barium metavanadate(001) (C222) was studied in the study of adsorption in HSE06 (starting from r2SCAN's structures), where its ΔE$_{ads}$(OH) at the HSE06 level equals 2.26 eV.